DFT results

[r2SCAN+rVV10] CdP2(010)/HgCdTe2(100) [zincblende (110)] interface: work of separation = 0.47 J/m², shortest distance across = 2.43 Å, interface dipole = -0.92 eV
[r2SCAN+rVV10] C13H9ClO2 in #2: hole mass (at 25° from [1−10]) = 8.0 m_e, hole mass (at 18° from [110]) = 10 m_e, hole mass (at 17° from c) = 18 m_e
[r2SCAN meta-GGA] MnNiPtIn in F-43m: reflectance (450 nm) = 45 %, reflectance (550 nm) = 49 %, reflectance (633 nm) = 46 %, reflectance (650 nm) = 47 %
[r2SCAN meta-GGA] alpha-Al2O3 in R-3c, Cl on O's site next to F on O's site: metastable transition level above valence band (+2/+1) = 6.34 eV, metastable transition level above valence band (+1/0) = 5.72 eV, metastable transition level above valence band (0/-1) = 6.96 eV, metastable transition level above valence band (-1/-2) = 6.79 eV
[r2SCAN meta-GGA] ScGa(BO3)2 in #148: elastic constant (C15) = -19.9 GPa
[the RPA on formation and cohesion (on r2SCAN's orbitals)] ZnZr6N3 in #11 (remark: from hcp Zr): formation energy by the RPA = -1.16 eV per atom
[MACE-MPA-0 (machine-learned potential)] Tc2P3 in C2/m, neutral C interstitial, 30-atom cell, P-rich: formation energy = 3.10 eV
[r2SCAN meta-GGA] olivine-type Mn2SiS4 in Pnma: rms displacement at 298 K (Mn, a) = 0.113 Å, rms displacement at 298 K (Mn, b) = 0.112 Å, rms displacement at 298 K (Mn, c) = 0.109 Å, rms displacement at 298 K (Si, a) = 0.089 Å, rms displacement at 298 K (Si, b) = 0.090 Å, rms displacement at 298 K (Si, c) = 0.077 Å
[r2SCAN meta-GGA] LaCoGe3 in #65: mean Bader charge (La) = 1.48 e, mean Bader charge (Co) = -0.39 e, mean Bader charge (Ge) = -0.36 e
[r2SCAN+rVV10] Rb3Ta2BS11 in #9: cohesive energy with spin-orbit coupling = 4.46 eV/atom
[r2SCAN meta-GGA] Na2ZnSi2O6 in #15: electron density of states mass = 0.48 m_e, effective density of conduction states at 300 K = 8.3e+18 per cm³, distance to the next conduction band = 1.56 eV, hole mass = 2.6 m_e, hole density of states mass = 3.0 m_e, effective density of valence states at 300 K = 1.3e+20 per cm³
[r2SCAN meta-GGA] Sr2RhIr in #38: volume = 27.7 Å³/atom